First-principles data

Within MACE-MPA-0 (machine-learned potential), Zr2Mo3Cr (space group R-3m, No. 166) is found to have a volume of the conventional unit cell (hexagonal axes, Z = 3) of 315.3 Å³.
Within DFT (r2SCAN), Sc5Zr11HgB30Bi (space group P3m1, No. 156) is found to have a volume of the conventional unit cell (Z = 1) of 531.8 Å³ and a volume per atom of 11.08 Å³.
Within MACE-MPA-0 (machine-learned potential), RbO (space group F-43m) is found to have a volume of the conventional unit cell (8 atoms) of 251.0 Å³.
Co2NbIn (space group Fm-3m, No. 225) was studied in DFT (r2SCAN), where its volume of the conventional unit cell (16 atoms) equals 231.5 Å³.
layered perovskite Sr2TiO4 was studied in PBE0, where its volume of the conventional unit cell equals 188.9 Å³ and its number of formula units Z equals 2.
Ti3CBi (space group Cmcm, No. 63) was studied in DFT (r2SCAN), where its volume of the conventional unit cell equals 323.2 Å³, its number of formula units Z equals 4 and its volume per atom equals 16.16 Å³.
Hf2NbCu (space group P4/mmm, No. 123) was studied in DFT (r2SCAN), where its volume of the conventional unit cell equals 73.36 Å³, its number of formula units Z equals 1 and its volume per atom equals 18.34 Å³.
Within PET-MAD-S 1.6+D3(BJ) (machine-learned potential), AuCuGa2Se4 (space group I-42m, No. 121) is found to have a volume of the conventional unit cell of 363.7 Å³ and a number of formula units Z of 2.
Within DFT (LDA), SrTiN2 (space group P4/nmm, No. 129) is found to have a volume of the conventional unit cell of 111.4 Å³ and a number of formula units Z of 2.
Within hybrid DFT (HSE06), BaRh2Ga3 (space group P6/mmm) is found to have a volume of the conventional unit cell of 116.0 Å³ and a number of atoms in the cell of 6.
InGa2P3 (space group P3m1) was studied in DFT (LDA), where its volume of the conventional unit cell equals 129.3 Å³ and its number of formula units Z equals 1.
Within r2SCAN+SOC, AuAgSn4 (space group P4/mmm, No. 123) is found to have a volume of the conventional unit cell (Z = 1) of 152.2 Å³.